Simulation summary

LiAlP$_2$S$_6$ (P312); r²SCAN+rVV10; magnetic moment: 0.00 μB/formula unit
Ni$_2$(Se$_2$O$_7$)(SeO$_4$) (Amm2); r²SCAN+U+rVV10; total spin moment: 0.00 μB/formula unit